Calculated properties

Compound	Symmetry	Method	Result
Mo6PtCu	#200	PET-OMAD-S (machine-learned potential)	lowest optical phonon at the zone centre (negative if imaginary) 103.5 cm⁻¹; mean linear thermal expansion coefficient at 300 K 7.016 10⁻⁶/K; mean Grüneisen parameter at 300 K 1.999; heat capacity at constant pressure at 300 K 190.24 J/(mol K); entropy at 298.15 K 254.56 J/(mol K)
Mg2SeTe	I-42d	r²SCAN	lowest optical phonon at the zone centre (negative if imaginary) 67.71 cm⁻¹; mean linear thermal expansion coefficient at 300 K 5.533 10⁻⁶/K; mean Grüneisen parameter at 300 K 0.559; heat capacity at constant pressure at 300 K 93.08 J/(mol K); entropy at 298.15 K 140.00 J/(mol K)
CuAl5	C2/m	r²SCAN	lowest optical phonon at the zone centre (negative if imaginary) 110.5 cm⁻¹; mean linear thermal expansion coefficient at 300 K 17.14 10⁻⁶/K; mean Grüneisen parameter at 300 K 2.076; heat capacity at constant pressure at 300 K 141.42 J/(mol K); entropy at 298.15 K 167.82 J/(mol K)
WRh2Al	#123	r²SCAN	lowest optical phonon at the zone centre (negative if imaginary) 140.0 cm⁻¹; mean linear thermal expansion coefficient at 300 K 7.281 10⁻⁶/K; mean Grüneisen parameter at 300 K 2.097; heat capacity at constant pressure at 300 K 93.24 J/(mol K); entropy at 298.15 K 114.60 J/(mol K)
Al2BSb3	#119	PET-OMAD-S (machine-learned potential)	lowest optical phonon at the zone centre (negative if imaginary) 58.09 cm⁻¹; mean linear thermal expansion coefficient at 300 K 4.832 10⁻⁶/K; mean Grüneisen parameter at 300 K 0.616; heat capacity at constant pressure at 300 K 131.88 J/(mol K); entropy at 298.15 K 179.16 J/(mol K)
baddeleyite-type TaNO	-	PET-OMAD-S (machine-learned potential)	lowest optical phonon at the zone centre (negative if imaginary) 130.1 cm⁻¹; mean linear thermal expansion coefficient at 300 K 3.795 10⁻⁶/K; mean Grüneisen parameter at 300 K 1.138; heat capacity at constant pressure at 300 K 53.67 J/(mol K); entropy at 298.15 K 49.62 J/(mol K)
VGeSi	#107	PBEsol	lowest optical phonon at the zone centre (negative if imaginary) 219.8 cm⁻¹; mean linear thermal expansion coefficient at 300 K 9.716 10⁻⁶/K; thermal expansion coefficient across the c axis at 300 K 9.078 10⁻⁶/K; thermal expansion coefficient along the c axis at 300 K 10.99 10⁻⁶/K; mean Grüneisen parameter at 300 K 1.716; heat capacity at constant pressure at 300 K 68.49 J/(mol K)
CaSi2	#212	PET-OMAD-S (machine-learned potential)	lowest optical phonon at the zone centre (negative if imaginary) 62.60 cm⁻¹; mean linear thermal expansion coefficient at 300 K 10.67 10⁻⁶/K; mean Grüneisen parameter at 300 K 1.252; heat capacity at constant pressure at 300 K 66.54 J/(mol K); entropy at 298.15 K 82.02 J/(mol K)